{"formula": "BaAuSn3", "sg": "I4mm", "xc": "PBEsol", "cell volume V [Å³]": 277.5, "number of formula units Z": 2}
{"formula": "Pb2HfTiO6", "sg": "No. 123", "xc": "PBEsol", "volume of the conventional unit cell [Å³]": 129.5, "number of formula units Z": 1}